r²SCAN run on tetragonal Hf2N (hafnium nitride) (space group I41/amd) finished: E_form = -1.32 eV/atom
r2SCAN+rVV10 run on monoclinic C12H17NO4S (space group P21) finished: E_form = -0.26 eV/atom
LDA run on tetragonal Fe4IrCoSi2 (iron iridium cobalt silicide) (space group P-4m2) finished: E_form = -0.39 eV/atom
r2SCAN+rVV10 run on chalcopyrite ZnSiSb2 finished: E_form = 0.00 eV/atom